DFT (r2SCAN) run on chalcopyrite silver aluminium selenide (space group #122), pressurized to 0.5 GPa (remark: without LO-TO splitting) finished: highest-frequency Γ mode without LO–TO splitting = 364 cm⁻¹
DFT (r2SCAN) run on La3TiAl2O9 (space group P-3m1), at 12 GPa finished: density of electronic states g(E) within roughly 0.4 eV on either side of the Fermi level = 0.234 states/eV per atom, spin polarisation in the vicinity of the Fermi level = 78.73 %, maximum local spin moment = 0.683 Bohr magnetons
hybrid DFT (HSE06) run on Y8CoIr3Pd2 (space group #6) finished: density of electronic states g(E) within roughly 0.4 eV on either side of the Fermi level = 0.430 states/eV per atom, alloy formation enthalpy from the R-3m parent compounds Y4Ir2Pd and Y4Co2Pd = 1.469 meV atom⁻¹
HSE06 + spin-orbit coupling run on BaAs2P (space group #12) finished: intrinsic σ/τ at 600 K = 0.00093 ×10¹⁸ per Ω m s, intrinsic σ/τ at 900 K = 0.030 ×10¹⁸ per Ω m s
DFT (r2SCAN) run on V2WCr (space group #225) finished: bare intraband plasma frequency ħω_p = 5.03 eV, lowest plasmon frequency = 12.13 eV, solar absorptance α_s (opaque) = 37 %, visible light transmittance of a 10 nm film = 14 %, mean imaginary dielectric constant ε₂ due to interband transitions at wavelengths of 800 to 2500 nm = 48
DFT (r2SCAN) run on (001) ErScNi surface (space group #26), spin-restricted finished: γ_surf = 1.33 J/m2
r²SCAN+rVV10 run on amorphous silicon calcium oxide (Si0.94Ca0.06O1.94) (remark: a learned potential made the glass) finished: high-frequency relative permittivity (ε_∞) = 2.23, zero-frequency dielectric constant = 4.43
r²SCAN+rVV10 run on Mn2Co3Al (space group #65), +1.5% isotropic strain within the (100) plane finished: density of electronic states g(E) within roughly 0.2 eV on either side of the Fermi level = 0.451 states/eV per atom, spin polarisation in the vicinity of the Fermi level = 51.03 %, maximum local spin moment = 3.030 Bohr magnetons, energy relative to the unstrained structure = 6.903 meV atom⁻¹, avg. in-plane stress (+ = tension) = 6.172 GPa
r²SCAN+rVV10 run on hexagonal Ho(10-10) on top of hexagonal AlN(11-20), lattice match 4 (remark: this method failed a lab check: work of separation) finished: interfacial work of separation = 2.33 J/m2
strained cells' stresses (r²SCAN+rVV10) run on Tl2ZnSiTe4 (space group #121), temperature: 600, bands: hse06, carriers: electrons, doping: 19 finished: AMSET input longitudinal modulus = 50 GPa
r²SCAN shifted to the HSE06 gap + spin-orbit coupling run on SrPb4Se5 (space group Immm) finished: refractive index in the long-wavelength limit = 3.93, high-frequency dielectric constant ε_∞ = 15.5, optical constant n at 589 nm = 4.63, birefringence Δn at long wavelengths = 0.369, birefringence at 589 nm = 0.515, direct absorption onset at α = 1 μm⁻¹ = 0.80 eV
r²SCAN+U run on Sr6Mn3RuO14 (space group #38) finished: calculated density = 5.60 g/cm^3
r²SCAN+rVV10 with HSE06 band edges run on TiN(001) coating on ZrO2(210) (polar orthorhombic hafnia type) finished: n-type SBH = 1.24 eV; vs measured: TiN on ZrO2: Schottky barrier for electrons = 2 eV (film, in ZrO2/SrO/ZrO2 capacitor stack, approximate, internal photoemission)
HSE06 + spin-orbit coupling run on AgBO2 (space group Cc), holes finished: thermoelectric power (TEP) at 600 K with doping of 1e+18 per cubic centimetre = 653 μV K⁻¹, thermoelectric power (TEP) at 600 K with doping of 1e+19 per cubic centimetre = 455 μV K⁻¹, thermoelectric power (TEP) at 600 K with doping of 1e+20 per cubic centimetre = 259 μV K⁻¹, thermoelectric power (TEP) at 600 K with doping of 1e+21 per cubic centimetre = 82 μV K⁻¹
DFT (r2SCAN) run on α-dicalcium silicate hydrate (Ca2SiO3(OH)2), (001) facet, half a layer of O termination above H, O, Si, Ca, 2 O and H finished: offset of occupied surface levels above the VB edge = 1.10 eV, mean of the two principal surface stresses (tension positive) = 0.6 N/m
r²SCAN shifted to the HSE06 gap run on silicon nitride imide (Si2N3H) (space group #36) finished: real part of the refractive index for E ∥ a at 589 nm = 1.85, real part of the refractive index for E ∥ b at 589 nm = 1.88, refractive index for 589 nm light polarised parallel to the c-axis = 1.89